DFT results

* NbAu2 [P6/mmm, no. 191]: r2SCAN magnetic moment 0.00 μB/atom
* YCo2Al2C [P4/mmm]: r2SCAN (remark: the magnetic order is undecided) magnetic moment 0.29 μB/atom
* PbHfN2 [P4/nmm, no. 129]: r2SCAN magnetic moment 0.00 μB/atom
* PdNi [P-6m2, no. 187], ε_biax = +0.75% in the (10-10) plane: SCAN (remark: doubtful: the cells may be in different spin or electronic states, so their differences needn't come from the stated change) magnetic moment 0.62 μB/atom
* Sr2CrF6 [Immm, no. 71]: r²SCAN+U magnetic moment 0.00 μB/atom
* RbCu2Si [P-6m2, no. 187]: r2SCAN magnetic moment 0.05 μB/atom
* BaSr2Sb2 [P-3m1, no. 164]: PBE magnetic moment 0.00 μB/atom
* CsFeSi2O6 [Fdd2, no. 43]: PBE magnetic moment 0.00 μB/atom